Simulation summary

[DFT-HSE06] Sr2La2MgTi3O12 (P1, triclinic): net magnetic moment = 0.00 μB per atom
[r2SCAN+U] Cu2MgO4 (I41/amd): net magnetic moment = 0.00 μB per atom
[r2SCAN0] HgSiO3 (I-4): net magnetic moment = 0.00 μB per atom
[DFT-PBEsol] FeRu2Ga (Fm-3m), at 6 GPa: net magnetic moment = 0.75 μB per atom
[r2SCAN+rVV10] cadmium zinc telluride (CdZnTe2) (P-4m2, tetragonal): net magnetic moment = 0.00 μB per atom
[DFT-r2SCAN] Fe4Rh2Pd3 intermetallic (P-3m1, trigonal): net magnetic moment = 1.80 μB per atom
[DFT-r2SCAN] bismuth osmium oxide (Bi5Os2O12) (C2/m, monoclinic): net magnetic moment = 0.00 μB per atom
[r2SCAN+U] Ba2CaCoFe2F14 (C2/c): net magnetic moment = 0.35 μB per atom
[rev-vdW-DF2] platinum gallium sulfide (Pt11GaS24) (R-3, rhombohedral): net magnetic moment = 0.00 μB per atom
[DFT-r2SCAN] SrCaYBiO6 (P21): net magnetic moment = 0.00 μB per atom
[TM] Fe3Ni5 (Cmmm): net magnetic moment = 1.44 μB per atom
[r2SCAN+rVV10] C28H22CuF12N8OP2 (C2, monoclinic): net magnetic moment = 0.01 μB per atom